Calculated properties

At the DFT-PBEsol level, Ca3Se2Te [P-3m1] shows a static k value of 12. At the DFT-PBEsol level, a (100)-oriented slab of CoPt2Rh6 (~11 Å thick, indexed on the ordered crystal's axes) shows a magnetization M of 0.4 μB per atom.